| Crystal | Symmetry | Method | Result | experiment |
|---|---|---|---|---|
| SrPtCu4 | P-6m2 | DFT (r2SCAN) | energy above the convex hull 39 meV/atom; crystal binding energy relative to isolated atoms 4.10 eV per atom; density of states at the Fermi level 0.25 per eV per atom; band value of the electronic specific heat coefficient 3.48 mJ/(mol K²); D_calc 9.15 g/cm³; formation energy E_f calculated with spin–orbit coupling (SOC) -0.249 eV per atom | - |
| ScLaGe | P4/nmm | DFT (r2SCAN) | energy above the convex hull 9 meV/atom; crystal binding energy relative to isolated atoms 4.77 eV per atom; density of states at the Fermi level 0.59 per eV per atom; band value of the electronic specific heat coefficient 4.20 mJ/(mol K²); D_calc 5.47 g/cm³ | - |
| AgMg2Y | Cmcm | DFT (r2SCAN) | energy above the convex hull 6 meV/atom; crystal binding energy relative to isolated atoms 2.82 eV per atom; density of states at the Fermi level 0.59 per eV per atom; band value of the electronic specific heat coefficient 5.56 mJ/(mol K²); D_calc 4.37 g/cm³ | - |
| NbZr2 | P4/nmm | DFT (r2SCAN) | energy above the convex hull 65 meV/atom; crystal binding energy relative to isolated atoms 5.87 eV per atom; density of states at the Fermi level 1.40 per eV per atom; band value of the electronic specific heat coefficient 9.93 mJ/(mol K²); D_calc 7.08 g/cm³ | - |
| PuYAs2 | R-3m | DFT (r2SCAN) | energy above the convex hull 3 meV/atom; crystal binding energy relative to isolated atoms 4.90 eV per atom; density of states at the Fermi level 0.09 per eV per atom; band value of the electronic specific heat coefficient 0.84 mJ/(mol K²); D_calc 7.84 g/cm³; formation energy E_f calculated with spin–orbit coupling (SOC) -1.616 eV per atom | - |
| Pt5YSb | P4/mmm | DFT (r2SCAN) | energy above the convex hull 0.0 meV/atom; crystal binding energy relative to isolated atoms 5.79 eV per atom; density of states at the Fermi level 0.15 per eV per atom; band value of the electronic specific heat coefficient 2.52 mJ/(mol K²); D_calc 15.53 g/cm³; formation energy E_f calculated with spin–orbit coupling (SOC) -0.725 eV per atom | - |
| Ga2La8Si | C2/m | DFT (r2SCAN) | energy above the convex hull 47 meV/atom; crystal binding energy relative to isolated atoms 4.19 eV per atom; density of states at the Fermi level 0.92 per eV per atom; band value of the electronic specific heat coefficient 23.8 mJ/(mol K²); D_calc 6.33 g/cm³ | - |
| AuAcGe | P6_3/mmc | DFT (r2SCAN) | energy above the convex hull 0.0 meV/atom; crystal binding energy relative to isolated atoms 4.56 eV per atom; density of states at the Fermi level 0.19 per eV per atom; band value of the electronic specific heat coefficient 1.32 mJ/(mol K²); D_calc 10.6 g/cm³; formation energy E_f calculated with spin–orbit coupling (SOC) -0.967 eV per atom | - |
| Ga2Zn2LaCa | P-3m1 | DFT (r2SCAN) | energy above the convex hull 9 meV/atom; crystal binding energy relative to isolated atoms 3.00 eV per atom; density of states at the Fermi level 0.45 per eV per atom; band value of the electronic specific heat coefficient 6.30 mJ/(mol K²); D_calc 5.58 g/cm³ | - |
| Au3TiLa2Ge4 | P-4m2 | DFT (r2SCAN) | energy above the convex hull 80 meV/atom; crystal binding energy relative to isolated atoms 4.50 eV per atom; density of states at the Fermi level 0.42 per eV per atom; band value of the electronic specific heat coefficient 9.9 mJ/(mol K²); D_calc 9.54 g/cm³; formation energy E_f calculated with spin–orbit coupling (SOC) -0.690 eV per atom | - |
| Co8La3SrP8 | P4/mmm | DFT (r2SCAN) | energy above the convex hull 2 meV/atom; crystal binding energy relative to isolated atoms 4.89 eV per atom; density of states at the Fermi level 0.54 per eV per atom; band value of the electronic specific heat coefficient 25.6 mJ/(mol K²); D_calc 6.32 g/cm³ | - |
| AuAgTe2 | Immm | r²SCAN+rVV10 | energy above the convex hull 52 meV/atom; crystal binding energy relative to isolated atoms 3.03 eV per atom; density of states at the Fermi level 0.28 per eV per atom; band value of the electronic specific heat coefficient 2.64 mJ/(mol K²); D_calc 8.81 g/cm³; formation energy E_f calculated with spin–orbit coupling (SOC) -0.027 eV per atom | - |
| Ti6N5 | C2/m | DFT (r2SCAN) | energy above the convex hull 0.0 meV/atom; crystal binding energy relative to isolated atoms 6.59 eV per atom; density of states at the Fermi level 0.45 per eV per atom; band value of the electronic specific heat coefficient 11.6 mJ/(mol K²); D_calc 5.23 g/cm³ | - |
| InGe6Te8 | R-3 | r²SCAN+rVV10 | energy above the convex hull 107 meV/atom; crystal binding energy relative to isolated atoms 3.16 eV per atom; density of states at the Fermi level 0.50 per eV per atom; band value of the electronic specific heat coefficient 17.5 mJ/(mol K²); D_calc 5.71 g/cm³; formation energy E_f calculated with spin–orbit coupling (SOC) -0.025 eV per atom | - |
| Zn3ZrMg | Cmcm | DFT (r2SCAN) | energy above the convex hull 44 meV/atom; crystal binding energy relative to isolated atoms 2.61 eV per atom; density of states at the Fermi level 0.48 per eV per atom; band value of the electronic specific heat coefficient 5.70 mJ/(mol K²); D_calc 5.98 g/cm³ | - |
| Ni4TbAs2 | P4_2/mnm | DFT (r2SCAN) | energy above the convex hull 9 meV/atom; density of states at the Fermi level 0.73 per eV per atom; band value of the electronic specific heat coefficient 12.11 mJ/(mol K²); D_calc 9.28 g/cm³ | - |
| AuPd2Y5 | I4/mcm | DFT (r2SCAN) | energy above the convex hull 37 meV/atom; crystal binding energy relative to isolated atoms 4.72 eV per atom; density of states at the Fermi level 0.86 per eV per atom; band value of the electronic specific heat coefficient 16.16 mJ/(mol K²); D_calc 7.12 g/cm³; formation energy E_f calculated with spin–orbit coupling (SOC) -0.705 eV per atom | - |
| ZnW4Ta5 | P4/mmm | DFT (r2SCAN) | energy above the convex hull 39 meV/atom; crystal binding energy relative to isolated atoms 7.39 eV per atom; density of states at the Fermi level 0.65 per eV per atom; band value of the electronic specific heat coefficient 15.3 mJ/(mol K²); D_calc 17.03 g/cm³; formation energy E_f calculated with spin–orbit coupling (SOC) -0.074 eV per atom | - |
| Ag17Sr2 | R-3m | DFT (r2SCAN) | energy above the convex hull 6 meV/atom; crystal binding energy relative to isolated atoms 2.86 eV per atom; density of states at the Fermi level 0.25 per eV per atom; band value of the electronic specific heat coefficient 11.2 mJ/(mol K²); D_calc 8.77 g/cm³ | - |
| Ni2Sc6Sb | Immm | DFT (r2SCAN) | energy above the convex hull 50 meV/atom; crystal binding energy relative to isolated atoms 4.48 eV per atom; density of states at the Fermi level 0.76 per eV per atom; band value of the electronic specific heat coefficient 16.02 mJ/(mol K²); D_calc 4.56 g/cm³; formation energy E_f calculated with spin–orbit coupling (SOC) -0.478 eV per atom | - |
| FeWNb6 | I4/mmm | DFT (r2SCAN) | energy above the convex hull 56 meV/atom; crystal binding energy relative to isolated atoms 6.37 eV per atom; density of states at the Fermi level 0.75 per eV per atom; band value of the electronic specific heat coefficient 14.08 mJ/(mol K²); D_calc 9.76 g/cm³; formation energy E_f calculated with spin–orbit coupling (SOC) 0.038 eV per atom | - |
| IrLu3 | Pnma | DFT (r2SCAN) | energy above the convex hull 0.0 meV/atom; crystal binding energy relative to isolated atoms 5.69 eV per atom; density of states at the Fermi level 0.66 per eV per atom; band value of the electronic specific heat coefficient 6.28 mJ/(mol K²); D_calc 12.15 g/cm³; formation energy E_f calculated with spin–orbit coupling (SOC) -0.663 eV per atom | - |
| Mg3YLa12 | P4/mmm | DFT (r2SCAN) | energy above the convex hull 33 meV/atom; crystal binding energy relative to isolated atoms 3.55 eV per atom; density of states at the Fermi level 1.01 per eV per atom; band value of the electronic specific heat coefficient 37.9 mJ/(mol K²); D_calc 5.42 g/cm³ | - |
| HfCrCo | Amm2 | DFT (r2SCAN) | energy above the convex hull 197 meV/atom; crystal binding energy relative to isolated atoms 4.94 eV per atom; density of states at the Fermi level 0.88 per eV per atom; band value of the electronic specific heat coefficient 6.24 mJ/(mol K²); D_calc 10.99 g/cm³; formation energy E_f calculated with spin–orbit coupling (SOC) -0.083 eV per atom | - |
| CoNiSi | Pnma | DFT (r2SCAN) | energy above the convex hull 71 meV/atom; crystal binding energy relative to isolated atoms 5.04 eV per atom; density of states at the Fermi level 0.59 per eV per atom; band value of the electronic specific heat coefficient 4.17 mJ/(mol K²); D_calc 7.60 g/cm³ | - |
| Cr2Zn2O7 | C2/c | r²SCAN+U | energy above the convex hull 108 meV/atom; density of states at the Fermi level 0.04 per eV per atom; band value of the electronic specific heat coefficient 1.1 mJ/(mol K²); D_calc 4.14 g/cm³ | - |
| Zn13Ni | C2/m | DFT (r2SCAN) | energy above the convex hull 9 meV/atom; crystal binding energy relative to isolated atoms 1.77 eV per atom; density of states at the Fermi level 0.19 per eV per atom; band value of the electronic specific heat coefficient 6.3 mJ/(mol K²); D_calc 7.78 g/cm³ | - |
| AuPd3Sc4 | R-3m | DFT (r2SCAN) | energy above the convex hull 5 meV/atom; crystal binding energy relative to isolated atoms 4.87 eV per atom; density of states at the Fermi level 0.62 per eV per atom; band value of the electronic specific heat coefficient 11.60 mJ/(mol K²); D_calc 7.91 g/cm³; formation energy E_f calculated with spin–orbit coupling (SOC) -0.897 eV per atom | - |
| Ni8Ge2As | Immm | DFT (r2SCAN) | energy above the convex hull 70 meV/atom; crystal binding energy relative to isolated atoms 4.53 eV per atom; density of states at the Fermi level 0.50 per eV per atom; band value of the electronic specific heat coefficient 13.0 mJ/(mol K²); D_calc 8.98 g/cm³ | - |
| beta-Al3Y | - | DFT (r2SCAN) | energy above the convex hull 8 meV/atom; crystal binding energy relative to isolated atoms 4.18 eV per atom; density of states at the Fermi level 0.31 per eV per atom; band value of the electronic specific heat coefficient 2.96 mJ/(mol K²); D_calc 3.63 g/cm³ | Al3Y (phase not stated): density 3.613 g/cm³ (X-ray density) |
| Pd4Y3Ca | P4/mmm | DFT (r2SCAN) | energy above the convex hull 22 meV/atom; crystal binding energy relative to isolated atoms 4.70 eV per atom; density of states at the Fermi level 0.53 per eV per atom; band value of the electronic specific heat coefficient 10.00 mJ/(mol K²); D_calc 7.10 g/cm³ | - |
| Cd3Au2Y3 | P-62m | DFT (r2SCAN) | energy above the convex hull 14 meV/atom; crystal binding energy relative to isolated atoms 3.45 eV per atom; density of states at the Fermi level 0.73 per eV per atom; band value of the electronic specific heat coefficient 13.76 mJ/(mol K²); D_calc 8.63 g/cm³; formation energy E_f calculated with spin–orbit coupling (SOC) -0.664 eV per atom | - |